Simulation summary

With r2SCAN+rVV10 shifted to the HSE06 gap, we obtain for Bi2K3Te6Y in #12 a theoretical offset of the absorption onset above the band gap of 0.20 eV, a direct absorption onset at α = 10 μm⁻¹ of 2.54 eV, a direct absorption coefficient at 589 nm of 0.00 per μm and an ideal PCE at 0.5 μm absorber thickness (direct transitions only) of 11.9 %.

With r2SCAN shifted to the HSE06 gap, we obtain for La2PdO2 in I4/mmm a theoretical offset of the absorption onset above the band gap of 0.17 eV, a direct absorption onset at α = 10 μm⁻¹ of 1.04 eV and an ideal PCE at 0.5 μm absorber thickness (direct transitions only) of 5.1 %.

With r2SCAN+rVV10 shifted to the HSE06 gap, we obtain for Ca3CeP6Th2 in #12 a theoretical offset of the absorption onset above the band gap of 0.47 eV, a direct absorption onset at α = 10 μm⁻¹ of 1.50 eV, a direct absorption coefficient at 589 nm of 33 per μm and an ideal PCE at 0.5 μm absorber thickness (direct transitions only) of 19.6 %.

With r2SCAN shifted to the HSE06 gap, we obtain for Ba3Li4P4 in #71 a theoretical offset of the absorption onset above the band gap of 0.75 eV, a direct absorption onset at α = 10 μm⁻¹ of 2.80 eV, a direct absorption coefficient at 589 nm of 6.7 per μm and an ideal PCE at 0.5 μm absorber thickness (direct transitions only) of 18.1 %.

With r2SCAN+rVV10 shifted to the HSE06 gap, we obtain for BiOPSr4 in #107 a theoretical offset of the absorption onset above the band gap of 0.05 eV, a direct absorption onset at α = 10 μm⁻¹ of 2.39 eV, a direct absorption coefficient at 589 nm of 5.5 per μm and an ideal PCE at 0.5 μm absorber thickness (direct transitions only) of 27.2 %.

With r2SCAN shifted to the HSE06 gap+SOC, we obtain for BiSe3Sr in #12 a theoretical offset of the absorption onset above the band gap of 0.04 eV, a direct absorption onset at α = 10 μm⁻¹ of 1.31 eV and an ideal PCE at 0.5 μm absorber thickness (direct transitions only) of 31.7 %.

With r2SCAN+rVV10 shifted to the HSE06 gap, we obtain for Br2O2Pb4S in #12 a theoretical offset of the absorption onset above the band gap of 0.15 eV, a direct absorption onset at α = 10 μm⁻¹ of 3.24 eV, a direct absorption coefficient at 589 nm of 0.00 per μm and an ideal PCE at 0.5 μm absorber thickness (direct transitions only) of 10.8 %.

Calculations on Br4I2K2Ti in #12 with r2SCAN+rVV10 shifted to the HSE06 gap yield a theoretical offset of the absorption onset above the band gap of 0.03 eV, a direct absorption onset at α = 10 μm⁻¹ of 2.42 eV, a direct absorption coefficient at 589 nm of 0.00 per μm and an ideal PCE at 0.5 μm absorber thickness (direct transitions only) of 16.2 %.